First-principles data

r2SCAN run on AgPd2S3 (#164) finished: formation energy = -0.3 eV per atom